Computed values

Task: estimate the r²SCAN+rVV10 result for Cs3InBr6 [P42/m].
Answer: hull distance 0.0 meV/atom, atomisation energy per atom 3.09 eV per atom and crystal density 4.52 g/cm^3

Task: estimate the r²SCAN+rVV10 result for Y₆RuSb₂ [P-62m, #189].
Answer: d ln μ/d ln V of the magnetic moment μ 0.31 and bulk modulus B 68.0 GPa

Task: estimate the r2SCAN result for Ca(BH4)2 [P42/m].
Answer: elastic stiffness C16 4.2 GPa

Q: What does r2SCAN give for Nb3V2Mo3 [Immm]?
A: The bulk modulus K is 212 GPa.

Task: estimate the r2SCAN result for ordered BeMgSe₁.₅S₀.₅ [Cm, #8].
Answer: E_f -1.19 eV per atom

Q: What does r2SCAN give for Hf₂Ru₁₂P₇ [P-6, #174]?
A: The elastic stiffness C11 is 421 GPa, the elastic stiffness C12 is 228 GPa, the elastic stiffness C13 is 177 GPa, the elastic stiffness C33 is 363 GPa and the elastic stiffness C44 is 148 GPa.

Q: What does rVV10 give for a neutral Ti-site vacancy (V_Ti) (site 1 of 2) in TaTi₂Sn₂Se₁₀ [P3m1, #156] (supercell size: 45 atoms)?
A: The electronic DOS in a window of about ±0.4 eV centered on the Fermi energy is 0.337 states/eV per atom.

Task: estimate the r2SCAN result for Ca3Cu3Si [C2/m].
Answer: Ca 3d partial density of states at the Fermi level per eV per Ca atom 0.42, Cu 3d partial density of states at the Fermi level per eV per Cu atom 0.078 and Si 3p partial density of states at the Fermi level per eV per Si atom 0.50

Task: estimate the r2SCAN result for Sc₃RhGaAl₂Si₂ [Amm2, #38].
Answer: bulk modulus K 118 GPa

Task: estimate the r2SCAN result for Sc₂GeS₄ [Pnma, #62] (remark: without LO-TO splitting).
Answer: highest phonon wavenumber at q = 0 (without LO–TO splitting) 376 cm⁻¹

Task: estimate the r²SCAN shifted to the HSE06 gap result for YAgSe₂ [P-3m1, #164].
Answer: refractive index perpendicular to the c axis at 589 nm 3.17 and index of refraction along c at a wavelength of 589 nm 3.16

Task: estimate the PBEsol result for AgSnGaF₆ [P312, #149] (at p = 5 GPa).
Answer: lowest Γ-point phonon frequency excluding acoustic modes (imaginary reported as negative) -76.59 cm⁻¹, mean electronic dielectric constant ε_∞ 3.319, n_avg (long-wavelength limit, mean over directions) 1.822 and birefringence n_∥ − n_⊥ relative to the optic axis -0.033

Task: estimate the r²SCAN+rVV10 result for ZrTiS4 [P-3m1].
Answer: V_zz(Zr) -2.32 ×10²¹ V/m², (V_xx − V_yy)/V_zz at the Zr site 0.00, magnitude of the Zr quadrupole coupling constant 9.85 MHz, highest Zr NQR frequency 2.96 MHz, V_zz(Ti) -0.66 ×10²¹ V/m² and (V_xx − V_yy)/V_zz at the Ti site 0.00

Q: What does r²SCAN+rVV10 give for SbSe2 [C2/m]?
A: The magnetic moment per atom is 0.00 Bohr magnetons per atom.

Q: What does r²SCAN+U give for Sr4CoNbO8 [Cmmm] (at 600 K)?
A: The phonon thermal conductivity is 3.4 W m⁻¹ K⁻¹, the isotopically pure lattice thermal conductivity is 3.4 W m⁻¹ K⁻¹, the lattice thermal conductivity κ_L for 100 nm grains is 2.7 W m⁻¹ K⁻¹, the lattice contribution to the thermal diffusivity is 1.2 mm²/s, the C_V per unit volume is 2.90 MJ/(m³ K) and the anharmonic phonon line width in % of frequency (heat-capacity-weighted average) is 4.4.

Q: What does r2SCAN give for the 189Os Mössbauer spectrum of Na3Ca3OsO8 [R-3m]?
A: The isomer shift δ at the Os site referred to the iridium-189 source is -1.69 mm/s.